Simulation summary

When Gd2GeCl2 [P-3m1] (600 K) is calculated with r2SCAN+rVV10, the 50% thermal conductivity accumulation frequency at 100 nm grain size is 56 cm-1 and the 90% thermal conductivity accumulation frequency at 100 nm grain size is 115 cm-1.
When CuDy3GeS7 [P6_3] (600 K) is calculated with r²SCAN, the 50% thermal conductivity accumulation frequency at 100 nm grain size is 39 cm-1 and the 90% thermal conductivity accumulation frequency at 100 nm grain size is 95 cm-1.
When NbCu3TeSe3 [R3m] (600 K) is calculated with r²SCAN, the 50% thermal conductivity accumulation frequency at 100 nm grain size is 42 cm-1 and the 90% thermal conductivity accumulation frequency at 100 nm grain size is 75 cm-1.
We ran r2SCAN+U on VTaZrO6 [P4_2nm] (600 K) and found that its 50% thermal conductivity accumulation frequency at 100 nm grain size is 81 cm-1 and its 90% thermal conductivity accumulation frequency at 100 nm grain size is 260 cm-1.
When MoSrN3 [P1] (600 K) is calculated with r²SCAN, the 50% thermal conductivity accumulation frequency at 100 nm grain size is 74 cm-1 and the 90% thermal conductivity accumulation frequency at 100 nm grain size is 205 cm-1.
We ran r2SCAN+rVV10 on Al2MnTe4 [I-4] (300 K) and found that its 50% thermal conductivity accumulation frequency at 100 nm grain size is 40 cm-1 and its 90% thermal conductivity accumulation frequency at 100 nm grain size is 81 cm-1.
When V3CrMg2O8 [R-3] (300 K) is calculated with r2SCAN+U, the 50% thermal conductivity accumulation frequency at 100 nm grain size is 122 cm-1 and the 90% thermal conductivity accumulation frequency at 100 nm grain size is 293 cm-1.
When defect stannite zinc selenogallate (600 K) is calculated with r²SCAN, the 50% thermal conductivity accumulation frequency at 100 nm grain size is 52 cm-1 and the 90% thermal conductivity accumulation frequency at 100 nm grain size is 97 cm-1.
We ran r²SCAN on MgZnNI [Pnma] (at 600 K) and found that its 50% thermal conductivity accumulation frequency at 100 nm grain size is 63 cm-1 and its 90% thermal conductivity accumulation frequency at 100 nm grain size is 360 cm-1.
We ran r²SCAN on Ti2O9P2 [P-1] (300 K) and found that its 50% thermal conductivity accumulation frequency at 100 nm grain size is 78 cm-1.
When CuMg2InS4 [I-42m] (at 300 K) is calculated with r²SCAN, the 50% thermal conductivity accumulation frequency at 100 nm grain size is 56 cm-1 and the 90% thermal conductivity accumulation frequency at 100 nm grain size is 135 cm-1.
When PtPdBaO6 [P312] (300 K) is calculated with r²SCAN, the 50% thermal conductivity accumulation frequency at 100 nm grain size is 71 cm-1 and the 90% thermal conductivity accumulation frequency at 100 nm grain size is 241 cm-1.
When Te2Se [P6_3mc] (300 K) is calculated with r2SCAN+rVV10, the 50% thermal conductivity accumulation frequency at 100 nm grain size is 39 cm-1 and the 90% thermal conductivity accumulation frequency at 100 nm grain size is 113 cm-1.
We ran r²SCAN on ZnCuYP2 [P3m1] (300 K) and found that its 50% thermal conductivity accumulation frequency at 100 nm grain size is 73 cm-1 and its 90% thermal conductivity accumulation frequency at 100 nm grain size is 152 cm-1.
When VZr2Ba3O9 [C2/m] (300 K) is calculated with r2SCAN+U, the 50% thermal conductivity accumulation frequency at 100 nm grain size is 139 cm-1 and the 90% thermal conductivity accumulation frequency at 100 nm grain size is 283 cm-1.
We ran r²SCAN on pseudocubic Si3P4 [P-43m] (at 300 K) and found that its 50% thermal conductivity accumulation frequency at 100 nm grain size is 127 cm-1 and its 90% thermal conductivity accumulation frequency at 100 nm grain size is 227 cm-1.
We ran r2SCAN+rVV10 on ErTlP2Se6 [P2_1] (300 K) and found that its 50% thermal conductivity accumulation frequency at 100 nm grain size is 24 cm-1 and its 90% thermal conductivity accumulation frequency at 100 nm grain size is 63 cm-1.
When Zn7CaO8 [P3m1] (300 K) is calculated with r²SCAN, the 50% thermal conductivity accumulation frequency at 100 nm grain size is 96 cm-1 and the 90% thermal conductivity accumulation frequency at 100 nm grain size is 175 cm-1.
When MnMgN2 [R-3m] (600 K) is calculated with r²SCAN, the 50% thermal conductivity accumulation frequency at 100 nm grain size is 205 cm-1 and the 90% thermal conductivity accumulation frequency at 100 nm grain size is 429 cm-1.
We ran r2SCAN+rVV10 on BaAsSe3 [P2_1/c] (300 K) and found that its 50% thermal conductivity accumulation frequency at 100 nm grain size is 26 cm-1 and its 90% thermal conductivity accumulation frequency at 100 nm grain size is 79 cm-1.
We ran r2SCAN+U on NiCaP2O7 [P-1] (300 K) and found that its 50% thermal conductivity accumulation frequency at 100 nm grain size is 83 cm-1 and its 90% thermal conductivity accumulation frequency at 100 nm grain size is 243 cm-1.
We ran r²SCAN on Mn2Ca2O2SeS [Cm] (300 K) and found that its 50% thermal conductivity accumulation frequency at 100 nm grain size is 67 cm-1 and its 90% thermal conductivity accumulation frequency at 100 nm grain size is 181 cm-1.
We ran r2SCAN+U on AlIn2FeO6 [R3] (600 K) and found that its 50% thermal conductivity accumulation frequency at 100 nm grain size is 83 cm-1 and its 90% thermal conductivity accumulation frequency at 100 nm grain size is 168 cm-1.
We ran r2SCAN+U on Ti2NiO5 [C2/c] (300 K) and found that its 50% thermal conductivity accumulation frequency at 100 nm grain size is 107 cm-1 and its 90% thermal conductivity accumulation frequency at 100 nm grain size is 269 cm-1.
When FeSbO2F2 [C2/c] (600 K) is calculated with r2SCAN+U, the 50% thermal conductivity accumulation frequency at 100 nm grain size is 76 cm-1 and the 90% thermal conductivity accumulation frequency at 100 nm grain size is 320 cm-1.
When RhPSe [P2_13] (300 K) is calculated with r²SCAN, the 50% thermal conductivity accumulation frequency at 100 nm grain size is 110 cm-1 and the 90% thermal conductivity accumulation frequency at 100 nm grain size is 174 cm-1.
We ran r2SCAN+U on CrMnAsO6 [P4_2nm] (300 K) and found that its 50% thermal conductivity accumulation frequency at 100 nm grain size is 160 cm-1 and its 90% thermal conductivity accumulation frequency at 100 nm grain size is 322 cm-1.
We ran r²SCAN on BiY3O7 [P-1] (600 K) and found that its 50% thermal conductivity accumulation frequency at 100 nm grain size is 58 cm-1 and its 90% thermal conductivity accumulation frequency at 100 nm grain size is 311 cm-1.
We ran r²SCAN on BaCa(CO3)2 [P321] (at 300 K) and found that its 50% thermal conductivity accumulation frequency at 100 nm grain size is 53 cm-1 and its 90% thermal conductivity accumulation frequency at 100 nm grain size is 164 cm-1.
When GaCdSbTe [R3m] (600 K) is calculated with r2SCAN+rVV10, the 50% thermal conductivity accumulation frequency at 100 nm grain size is 48 cm-1 and the 90% thermal conductivity accumulation frequency at 100 nm grain size is 97 cm-1.
We ran r2SCAN+U on PdCoTeO6 [P-31c] (300 K) and found that its 50% thermal conductivity accumulation frequency at 100 nm grain size is 104 cm-1 and its 90% thermal conductivity accumulation frequency at 100 nm grain size is 246 cm-1.
When NiV2O10P2 [P2_1/c] (300 K) is calculated with r2SCAN+U, the 50% thermal conductivity accumulation frequency at 100 nm grain size is 85 cm-1 and the 90% thermal conductivity accumulation frequency at 100 nm grain size is 287 cm-1.